monoclinic NaAg3Se2 (C2/m, #12)
functional: r2SCAN
net magnetic moment: 0.00 μB/formula unit

monoclinic LuSc3Mn4Si4 (Pm, #6)
functional: r2SCAN
magnetic moment: 0.00 μB/formula unit

rhombohedral K2Ag3BH4 (R3, #146)
functional: r2SCAN+rVV10
magnetic moment per formula unit: 0.00 μB

trigonal KRu2Cl6 (P-31m, #162)
functional: r2SCAN
total magnetic moment per formula unit: 1.00 μB

monoclinic Ca2Be13N10 (C2, #5)
functional: r2SCANh
net magnetic moment: 0.00 μB per formula unit

tetragonal CuBe3S4 (I-42m, #121)
functional: r2SCAN
magnetic moment per formula unit: 0.00 μB

tetragonal BaEu4Cd (P4/mmm, #123)
functional: HSE06
remark: doubtful: it relaxed to a cell whose proportions differ from the given one's by over 8%; another spin order may be lower
net moment per formula unit: 30.64 μB

M-type GdTaO4 (C2/c)
functional: r2SCAN
magnetic moment: 0.00 μB per formula unit

CaLaRh2Ge2 (P4/nmm)
functional: r2SCAN
net magnetic moment: 0.00 μB/formula unit

CaZnMnF6 (P-31c)
functional: r2SCAN+U
net magnetic moment: 0.00 μB per formula unit

rhombohedral Na2Mn3VO8 (R-3m, #166)
functional: LDA
remark: another spin order may be lower
total spin moment: 9.53 μB per formula unit

monoclinic Ni4GaSi7 (Cm, #8)
functional: r2SCAN
total magnetic moment per formula unit: 0.00 μB

rhombohedral Cs2Fe3ZrF12 (R-3m, #166)
functional: PBE
remark: doubtful; another spin order may be lower
total magnetic moment per formula unit: 12.00 Bohr magnetons

rhombohedral Li2ZnMo2O8 (R3, #146)
functional: r2SCAN
total spin moment: 0.00 μB per formula unit

orthorhombic gadolinium oxycarbonate (Cmcm, #63)
functional: r2SCAN
total magnetic moment: 0.00 μB per formula unit

trigonal ZrTiCrN3 (P3m1, #156)
functional: PBEsol
remark: not the ground state
net magnetic moment: 1.91 μB per formula unit

tetragonal ErZn2Ga2 (I4/mmm, #139)
functional: r2SCAN
remark: 4f moments left out
magnetic moment: 0.00 μB/formula unit

monoclinic Cu3Mn3Ta2O12 (Cm, #8)
functional: r2SCAN
remark: the magnetic order is undecided
total spin moment: 0.00 μB/formula unit

TiTaMnIr (F-43m)
functional: AM05
total magnetic moment per formula unit: 0.23 μB

hexagonal Na2ICl3 (P63/mmc, #194)
functional: r2SCAN
total spin moment per formula unit: 0.00 μB

trigonal CoPt2Ni9 (P-3m1, #164)
functional: r2SCAN+rVV10
remark: another spin order may be lower
total magnetic moment per formula unit: 9.72 Bohr magnetons

cubic Sr2MnAlO6 (Fm-3m, #225)
functional: r2SCAN+U
magnetic moment: 4.0 μB/formula unit

hexagonal PdAg (P63/mmc, #194)
functional: r2SCAN
magnetic moment per formula unit: 0.00 μB

BaSrLaRuO6 (R3)
functional: r2SCAN
remark: not the ground state
total magnetic moment per formula unit: 3.0 μB

orthorhombic BaAg2SnS4 (I222, #23)
functional: r2SCAN
total magnetic moment: 0.00 μB per formula unit

monoclinic Tl2HfSe3 (P21/m, #11)
functional: r2SCAN+rVV10
magnetic moment: 0.00 μB per formula unit

Nb2PtTe6 (C2/m)
functional: r2SCAN+D4
total magnetic moment: 0.00 μB/formula unit

monoclinic Mn3Ni2Be20Al5 (C2, #5)
functional: r2SCAN
remark: the magnetic order is undecided
net moment: 3.08 μB/formula unit

orthorhombic ZnBeO2 (Pna21, #33)
functional: r2SCAN
magnetic moment per formula unit: 0.00 μB

Fe3B2 (P4/mbm)
functional: r2SCAN
total magnetic moment per formula unit: 7.19 μB

tetragonal Rh2InAl (P4/mmm, #123)
functional: r2SCAN
total magnetic moment per formula unit: 0.00 Bohr magnetons

ZnCoP2O7 (P1)
functional: r2SCAN
remark: another spin order may be lower
total spin moment per formula unit: 3.00 μB